DFT results

## VO(OH)2 (C2/c)
r2SCAN+U+rVV10 results
in-plane hole effective mass m*h,∥: 6.9 m₀
valence-band density-of-states effective mass: 9.1 m₀
effective density of states at the valence band edge at room temperature: 6.9e+20 cm⁻³
energy offset ΔE to the next same-spin valence band: 0.00 eV
energy separation between the spin-up and spin-down valence-band maxima: 1.69 eV

## CrF3 (C2/m)
r2SCAN+U+rVV10 results
in-plane hole effective mass m*h,∥: 11 m₀
valence-band density-of-states effective mass: 13 m₀
effective density of states at the valence band edge at room temperature: 1.1e+21 cm⁻³
energy offset ΔE to the next same-spin valence band: 0.02 eV
energy separation between the spin-up and spin-down valence-band maxima: 2.34 eV

## HgMnBr5 (P-1)
r2SCAN+U+rVV10 results
in-plane hole effective mass m*h,∥: 2.0 m₀
valence-band density-of-states effective mass: 1.6 m₀
effective density of states at the valence band edge at room temperature: 5.2e+19 cm⁻³
energy offset ΔE to the next same-spin valence band: 0.04 eV
energy separation between the spin-up and spin-down valence-band maxima: 0.12 eV